{"compound": "cadmium(II) selenide (CdSe)", "space_group": "P63mc, no. 186", "method": "HSE06 + spin-orbit coupling", "intrinsic σ/τ at 900 K [×10¹⁸ per Ω m s]": 0.00072}
{"compound": "Cu2CdSiS4", "space_group": "Pmn21, no. 31", "method": "r2SCAN + spin-orbit coupling", "undoped electrical conductivity over relaxation time along the a axis at 900 K [×10¹⁸ per Ω m s]": 0.0013, "intrinsic electrical conductivity in the b direction divided by the relaxation time at 900 K [×10¹⁸ per Ω m s]": 0.00071, "undoped electrical conductivity over relaxation time along the c axis at 900 K [×10¹⁸ per Ω m s]": 0.00097}